Computed values

2H delafossite copper aluminum oxide, oxygen vacancy (VO), defect formation energy minimized over growth conditions by r²SCAN with HSE06 band edges (remark: further charges may be stable) -> formation energy for EF in the middle of the band gap 4.34 eV
tetragonal MnIr(110)/orthorhombic Bi2S3(100) interface by r²SCAN+rVV10 -> shortest interatomic distance across the interface 2.36 Å, dipole potential step across the interface 0.897 eV
Na2YAgBr6 (R3) by LDA -> effective mass of electrons 0.37 m₀
SmMnSi2 (Cmcm) by r²SCAN -> bulk elastic modulus 89 GPa
Ba2PbAmO6 (#2) by r²SCAN -> magnetization M 0.50 μB/atom
CaAgBi (P63/mmc), holes by r²SCAN with spin–orbit coupling (remark: The undoped crystal's own electrons and holes change the coefficient by 10 μV/K or more up to 10²⁰ per cm³ at 300 K, up to 10²⁰ at 600 K and up to 10²⁰ at 900 K, and the second set's often at heavier doping and lower temperature too. Those values, of which some even have their sign reversed, hang on the overlap, and on giving electrons and holes the same relaxation time. r2SCAN can close a real gap. HSE06 gives these bands no gap) -> S at carrier concentration 1e+18 cm⁻³ and T = 600 K -60 uV/K, S at carrier concentration 1e+19 cm⁻³ and T = 600 K -59 uV/K, S at carrier concentration 1e+20 cm⁻³ and T = 600 K -48 uV/K, S at carrier concentration 1e+21 cm⁻³ and T = 600 K 28 uV/K
V3Fe4Ga (#47) by r²SCAN (remark: doubtful) -> lowest q = 0 optical phonon frequency ν_opt (minus sign if imaginary) 87.75 cm⁻¹
TaW6Mo5 (#71) by r²SCAN -> V/N 15.9 Å3/atom
MgV2Ir3Sb3 (#9) by r²SCAN -> V/N 18.9 Å3/atom
Nb2TiMo (#123), +1% uniaxial deformation along [001], cell otherwise fixed by r²SCAN -> average nearest-neighbor distance ⟨dNN⟩ 2.794 Å, distance from titanium to the closest atom in its first coordination shell 2.881 Å, maximum first-shell bond length around titanium 3.347 Å
MgTaN2 (#194) by r²SCAN -> theoretical density 9.39 g/cm3, energy relative to competing phases 68 meV/atom, cohesive energy Ec 6.09 eV atom⁻¹, total DOS at the Fermi energy 0.22 per eV per atom
ordered Sc0.5Al0.5N (#156), -0.8% biaxial strain parallel to (0001) by PET-OMAD-S (machine-learned potential) -> strain energy 1.035 meV/atom, average in-plane stress (σxx + σyy)/2 (tensile > 0) -1.716 GPa
Zr2BS MAX phase by r²SCAN -> magnitude of the B quadrupole coupling constant 0.153 MHz, highest-frequency B NQR line 0.076 MHz, Vzz(S) 1.10 ×10²¹ V/m², S-site field-gradient asymmetry parameter 0.00, magnitude of the S quadrupole coupling constant 1.85 MHz, highest-frequency S NQR line 0.924 MHz
Sr4MgAg (P21/m) by r²SCAN -> V/N 41.3 Å3/atom
Pt3Cu2 (#166) by r²SCAN -> unit-cell parameter a 2.721 Å, unit cell dimension c 32.67 Å, theoretical density 16.94 g/cm3, average nearest-neighbor distance ⟨dNN⟩ 2.630 Å, distance from copper to the closest atom in its first coordination shell 2.626 Å, maximum first-shell bond length around copper 2.721 Å
Mg3Cu4 (#139) by r²SCAN -> reflectivity at 450 nm 73 %, reflectivity at 550 nm 69 %, reflectivity at 633 nm 66 %, reflectivity at 650 nm 65 %